First-principles data

With PBE, we obtain for UTa4Si3 in I4/mcm a ρ$_{calc}$ of 12.45 g/cm3, a decomposition energy ΔE$_{d}$ (compound minus competing phases) of 360 meV atom⁻¹, a cohesive energy of 6.76 eV/atom and a Fermi-level density of states of 0.97 per eV per atom.